DFT results

Compound  Symmetry  Case  Method  Magnetic moment [μB per atom]
InGa2N3  Cmc2_1  -  r2SCAN meta-GGA  0.00
K3Hg2PtO6  C2/m  -  r2SCAN meta-GGA  0.08
Ce2VO2Se2  C2/m  -  r2SCAN meta-GGA  0.71
La2MoO6  I-42m  -  SCAN  0.00
PaCl4  I41/amd  (001) surface, 7.5 Å film  HSE06 hybrid DFT  0.20
YWSbO7  P21/c  -  r2SCAN+rVV10  0.00
Cu2C  R-3m  -  r2SCAN meta-GGA  0.00
CaFeZr2N4  Cmcm  -  r2SCAN meta-GGA  0.00